{"formula": "Ga2Cu15Ca2", "sg": "R-3m, no. 166", "xc": "DFT-r2SCAN", "unit cell volume (hexagonal axes) [Å³]": 789.4, "number of formula units Z": 3}
{"formula": "Cs3BaPb2PoC2O6F3", "sg": "P3m1, no. 156", "xc": "DFT-r2SCAN", "unit cell volume [Å³]": 401.8, "number of formula units Z": 1}
{"formula": "EuSr2Te3", "sg": "P-3m1, no. 164", "xc": "r2SCAN+rVV10", "unit cell volume (6 atoms) [Å³]": 217.6}
{"formula": "NbHfSr2O6", "sg": "P4/mmm, no. 123", "xc": "DFT-PBE", "unit cell volume (10 atoms) [Å³]": 137.9, "volume per atom [Å³]": 13.79}
{"formula": "rock-salt PbSe", "sg": "Fm-3m", "xc": "DFT (LDA)", "unit cell volume [Å³]": 220.2, "number of formula units Z": 4}
{"formula": "Cu2Fe4Ti5Zr", "sg": "I4/mmm, no. 139", "xc": "MACE-MPA-0 (machine-learned potential)", "unit cell volume (24 atoms) [Å³]": 335.0}
{"formula": "FeB4 (iron tetraboride)", "sg": "Immm, no. 71", "xc": "PET-OMat-S (machine-learned potential)", "unit cell volume [Å³]": 72.62, "number of formula units Z": 2, "volume per atom [Å³]": 7.262}
{"formula": "PdSn3P4", "sg": "Pmm2", "xc": "DFT-r2SCAN", "unit cell volume (Z = 1) [Å³]": 195.8}
{"formula": "Al2W2Ti3Hf", "sg": "Pn-3m, no. 224", "xc": "DFT-PBEsol", "unit cell volume [Å³]": 260.5, "number of formula units Z": 2}
{"formula": "zincblende aluminum monophosphide", "xc": "DFT-PBEsol", "unit cell volume (8 atoms) [Å³]": 163.8}
{"formula": "γ-GaSe", "sg": "R3m", "xc": "PBE+D3(BJ)", "unit cell volume (hexagonal axes) [Å³]": 293.0, "number of atoms in the cell": 12, "volume per atom [Å³]": 24.42}
{"formula": "TeI2Br2", "sg": "P-1", "xc": "r2SCAN+rVV10", "unit cell volume [Å³]": 381.5, "number of formula units Z": 2}
{"formula": "ZnSnO2", "sg": "P4mm", "xc": "PBE+D3(BJ)", "unit cell volume (Z = 1) [Å³]": 67.08}
{"formula": "Fe2BaKO6", "sg": "P4/mmm, no. 123", "xc": "DFT-r2SCAN", "unit cell volume [Å³]": 115.8, "number of formula units Z": 1, "volume per atom [Å³]": 11.58}
{"formula": "V2PtTe3", "sg": "P3m1, no. 156", "xc": "r2SCAN+rVV10", "unit cell volume (6 atoms) [Å³]": 141.3}
{"formula": "WO3 (tungstic oxide)", "sg": "P-421m, no. 113", "xc": "DFT-r2SCAN", "unit cell volume (Z = 4) [Å³]": 224.3, "volume per atom [Å³]": 14.02}
{"formula": "RhCo3", "sg": "P-6m2", "xc": "DFT-PBEsol", "unit cell volume [Å³]": 45.23, "number of formula units Z": 1, "volume per atom [Å³]": 11.31}
{"formula": "Ni6RuCu", "sg": "P4/mmm", "xc": "DFT-r2SCAN", "unit cell volume [Å³]": 89.20, "number of formula units Z": 1}
{"formula": "Nb3CuO8", "sg": "P21/c, no. 14", "xc": "revTPSS", "unit cell volume (48 atoms) [Å³]": 555.4}
{"formula": "rocksalt scandium(III) nitride", "xc": "optB88-vdW", "unit cell volume (Z = 4) [Å³]": 91.34}
{"formula": "K2Ge2Te3", "sg": "P213, no. 198", "xc": "r2SCAN+rVV10", "unit cell volume (28 atoms) [Å³]": 959.0}
{"formula": "SnGe2O6", "sg": "C2, no. 5", "xc": "DFT-PBEsol", "unit cell volume [Å³]": 264.2, "number of atoms in the cell": 18}
{"formula": "Cs2WO4", "sg": "I-42m", "xc": "MACE-MPA-0 (machine-learned potential)", "unit cell volume (Z = 2) [Å³]": 470.8}
{"formula": "Th2YH6", "sg": "Immm, no. 71", "xc": "DFT-r2SCAN", "unit cell volume (Z = 2) [Å³]": 235.3}
{"formula": "NiTaTi2", "sg": "P4/mmm, no. 123", "xc": "r2SCAN+rVV10", "unit cell volume [Å³]": 61.42, "number of formula units Z": 1, "volume per atom [Å³]": 15.36}
{"formula": "LiCa4AuSi2", "sg": "I4/mcm", "xc": "DFT-r2SCAN", "unit cell volume [Å³]": 757.8, "number of atoms in the cell": 32}
{"formula": "SeS3", "sg": "P1", "xc": "r2SCAN+D3(BJ)", "unit cell volume (Z = 1) [Å³]": 102.9}
{"formula": "BiInF4", "sg": "P21, no. 4", "xc": "DFT-PBE", "unit cell volume [Å³]": 266.7, "number of formula units Z": 2}
{"formula": "NaRb5Se3", "sg": "P-62m, no. 189", "xc": "vdW-DF-cx", "unit cell volume [Å³]": 346.9, "number of formula units Z": 1}
{"formula": "PtNiH6", "sg": "R-3, no. 148", "xc": "mBEEF", "unit cell volume (hexagonal axes) [Å³]": 190.2, "number of formula units Z": 3}
{"formula": "PbHgSe2", "sg": "P3m1", "xc": "DFT (LDA)", "unit cell volume [Å³]": 128.0, "number of atoms in the cell": 4}
{"formula": "Ga5InP2Sb4", "sg": "P3m1, no. 156", "xc": "DFT-r2SCAN", "unit cell volume [Å³]": 322.3, "number of atoms in the cell": 12}